When Cs3IrF7 [P4/mbm] is calculated with DFT (r2SCAN), the energy above hull is 1 meV/atom, the cohesive energy is 3.91 eV/atom, the density is 5.32 g/cm³ and the formation energy with spin-orbit coupling is -2.544 eV/atom. We ran r2SCAN+rVV10 on Rb2AgAlAs2 [Ibam] and found that its energy above hull is 27 meV/atom, its cohesive energy is 3.00 eV/atom and its density is 4.75 g/cm³. We ran DFT (r2SCAN) on AgGa3As2Se2 [P-4m2] and found that its energy above hull is 16 meV/atom, its cohesive energy is 3.25 eV/atom and its density is 5.44 g/cm³. We ran DFT (r2SCAN) on RbHgAlF6 [P312] and found that its energy above hull is 38 meV/atom, its cohesive energy is 4.05 eV/atom, its density is 4.49 g/cm³ and its formation energy with spin-orbit coupling is -2.929 eV/atom. We ran DFT (r2SCAN) on RbGaSi3O8 [P-1] and found that its energy above hull is 0.0 meV/atom, its cohesive energy is 5.90 eV/atom and its density is 3.19 g/cm³. We ran r2SCAN+rVV10 on CsNaVTe3 [Cmcm] and found that its energy above hull is 71 meV/atom, its cohesive energy is 3.22 eV/atom, its density is 4.48 g/cm³ and its formation energy with spin-orbit coupling is -0.819 eV/atom. We ran r2SCAN+rVV10 on La2OCl3 [C2/m] and found that its energy above hull is 26 meV/atom, its cohesive energy is 5.59 eV/atom and its density is 4.38 g/cm³. When KLi2MoF6 [C2] is calculated with r2SCAN+U, the energy above hull is 32 meV/atom and the density is 2.95 g/cm³.